Compound, Symmetry, Functional, Formation enthalpy [eV/atom]
orthorhombic ZnBiI, Cmcm, DFT-LDA, -0.34
monoclinic LaAg3Si2, C2/m, DFT (r2SCAN), -0.33